At the DFT-r2SCAN level, LaCu3S3 (space group P-31m) shows a phonon contribution to the entropy (T = 50 K) of 30.1 J/(mol K), a phonon contribution to the entropy (T = 100 K) of 88.9 J/(mol K), a phonon contribution to the entropy (T = 200 K) of 181.3 J/(mol K), a phonon contribution to the entropy (T = 298 K) of 244.3 J/(mol K), a phonon contribution to the entropy (T = 600 K) of 362.6 J/(mol K) and a phonon contribution to the entropy (T = 1000 K) of 450.8 J/(mol K).
According to DFT-r2SCAN, BaNd2O4 (space group Pnma) has a phonon contribution to the entropy (T = 50 K) of 18.2 J/(mol K), a phonon contribution to the entropy (T = 100 K) of 58.8 J/(mol K), a phonon contribution to the entropy (T = 200 K) of 133.0 J/(mol K), a phonon contribution to the entropy (T = 298 K) of 190.4 J/(mol K), a phonon contribution to the entropy (T = 600 K) of 303.1 J/(mol K) and a phonon contribution to the entropy (T = 1000 K) of 390.6 J/(mol K).